Computed values

1. CaYNO (space group P4/mmm, tetragonal): PBEsol enthalpy of formation -2.42 eV atom⁻¹
2. Ba2Ru2O7 (space group Ima2): r2SCAN enthalpy of formation -1.86 eV atom⁻¹
3. Ag3F (space group Pmm2, orthorhombic): r2SCAN enthalpy of formation -0.55 eV atom⁻¹
4. Y3Li4Ge4 (space group Immm, orthorhombic): r2SCAN+rVV10 (remark: doubtful: it includes the strain energy of another functional's geometry) enthalpy of formation -0.77 eV atom⁻¹
5. Y2VCo16 (space group R3m, rhombohedral): r2SCAN enthalpy of formation -0.07 eV atom⁻¹
6. Ca5Pd (space group Pmma, orthorhombic): r2SCAN enthalpy of formation -0.25 eV atom⁻¹
7. boron subphosphide (space group R-3m, rhombohedral): PBE enthalpy of formation -0.30 eV atom⁻¹; vs expt.: formation enthalpy -129.7 kJ/mol, or -0.19204 eV/atom (298 K, from white phosphorus; uncertainty up to 25 kcal/mol; assumed Debye temperature used, vapour equilibrium)
8. NiPd14Ag (space group Amm2, orthorhombic): r2SCAN enthalpy of formation 0.02 eV atom⁻¹